Calculated properties

At the r2SCAN shifted to the HSE06 gap level, KNaPtP2 (Cmcm) shows a calculated excess of the optical onset over the energy gap of 0.29 eV, a direct optical absorption onset E_onset at 10 μm⁻¹ of 1.36 eV, an optical absorption coefficient for vertical transitions at a wavelength of 589 nm of 16 per μm and a theoretical maximum power conversion efficiency of a 0.5 μm thick solar cell from direct absorption of 20.6 %.

According to r2SCAN, ScMgZnSn (Pmmm) has an intensity reflection coefficient at 450 nm of 58 %, an intensity reflection coefficient at 550 nm of 59 %, an intensity reflection coefficient at 633 nm of 57 % and an intensity reflection coefficient at 650 nm of 56 %.

According to r2SCAN, ErRe2 (P63/mmc) has a density of 16.40 g cm⁻³, an energy relative to competing phases of -229 meV atom⁻¹ and a total density of states (TDOS) at EF of 0.70 per eV per atom.

At the r2SCAN with spin–orbit coupling level, holes in Mg3Si9B36C (R3m) (remark: The undoped crystal's own electrons and holes change the coefficient by 10 μV/K or more up to 10¹⁸ per cm³ at 900 K, and the second set's often at heavier doping and lower temperature too. Those values hang on the gap, and on giving electrons and holes the same relaxation time. r2SCAN usually makes a gap too narrow. HSE06 gives these bands a gap of 1.64 eV) shows a peak relaxation-time-normalized power factor at room temperature of 11 ×10¹⁰ W/(m K² s), a peak relaxation-time-normalized power factor at 600 K of 20 ×10¹⁰ W/(m K² s) and a peak relaxation-time-normalized power factor at 900 K of 27 ×10¹⁰ W/(m K² s).